Simulation summary

DFT (r2SCAN) gives NdMnCuGe2 [P42/mmc] (remark: 4f levels left out) a calculated band gap of 0.00 eV.
SCAN gives LiBaF3 [Pm-3m] a calculated band gap of 7.35 eV. When it is measured, the band gap is 9.8 eV.